Calculated properties

Q: What does r2SCAN+rVV10 give for Hf0.8Ti0.13Ta0.07O2.04 glass (remark: a learned potential made the glass)?
A: The density is 8.754 g/cm³, the E-modulus is 141.102 GPa, the mean cation coordination number is 6.303, the mean bond length is 2.073 Å and the formation energy is -3.632 eV per atom.

Q: What does r2SCAN+U give for LaNpBr6 [P-6, #174]?
A: The distance between the nearest neptunium and bromine atoms is 3.07 Å and the distance between the nearest lanthanum and bromine atoms is 3.10 Å.

Q: What does r2SCAN+rVV10 give for the B2 TiTc (100)/orthorhombic AuSn4 (010) interface?
A: The ideal work of separation (W_sep) is 3.54 J m⁻², the closest atomic contact across the interface is 2.69 Å and the interfacial contact potential is -0.110 eV.

Q: What does r2SCAN+rVV10 give for the cubic MgAu (111)/paraelectric BaAl2O4 (0001) interface (remark: this method failed a lab check: work of separation)?
A: The ideal work of separation (W_sep) is 1.63 J m⁻².

Q: What does r2SCAN give for MgTaCo2 [P4/mmm, #123] (+0.8% biaxial strain in the (001) plane) (remark: without LO-TO splitting)?
A: The highest-frequency Γ mode without LO–TO splitting is 300 cm⁻¹.

Q: What does r2SCAN+rVV10 give for Ba2AcPaAs4 [P2/m, #10]?
A: The E_hull is 18 meV atom⁻¹, the cohesive energy per atom is 4.88 eV per atom, the density is 6.66 g/cm³ and the formation energy E_f calculated with spin–orbit coupling (SOC) is -1.470 eV per atom.

Task: estimate the r2SCAN shifted to the HSE06 gap result for Rb4K2Be2O5 [C2/m, #12].
Answer: n∞ 1.68, ε∞ 2.81, refractive index n (λ = 589 nm) 1.70, long-wavelength refractive-index anisotropy 0.005, birefringence Δn at 589 nm 0.003 and Abbe value 32

Task: estimate the r2SCAN result for LaSc5In6 [Immm, #71].
Answer: distance between the nearest scandium and indium atoms 3.03 Å and distance between the nearest lanthanum and indium atoms 3.25 Å

Q: What does r2SCAN with HSE06 band edges give for Mg_In in In(SeO3)(OH) [P-1, #2] (site 2i at 0.31 0.69 0.49, in the growth that favours it most) (remark: further charges may be stable)?
A: The formation energy (charge +2, Fermi level at VBM) is 0.70 eV, the formation energy (charge +1, Fermi level at VBM) is 1.02 eV and the formation energy (charge -1, Fermi level at VBM) is 2.90 eV.

Q: What does r2SCAN give for BaAu2Sn2 [I4/mmm, #139]?
A: The Re(ε) at 633 nm is 3.4 and the imaginary permittivity ε″ at 633 nm is 20.

Task: estimate the r2SCAN with HSE06 band edges result for Pm on Zn's site in LiNbO3-type ZnSnO3 [R3c] (in the growth that favours it most).
Answer: formation energy (charge +1, Fermi level at VBM) -1.90 eV and formation energy (charge 0, Fermi level at VBM) 1.23 eV

Task: estimate the r2SCAN + SOC result for free holes in C4H7InO5 [Cmcm, #63].
Answer: thermopower at 900 K for a doping level of 1e+18 cm⁻³ 784 uV/K, thermopower at 900 K for a doping level of 1e+19 cm⁻³ 585 uV/K, thermopower at 900 K for a doping level of 1e+20 cm⁻³ 387 uV/K and thermopower at 900 K for a doping level of 1e+21 cm⁻³ 189 uV/K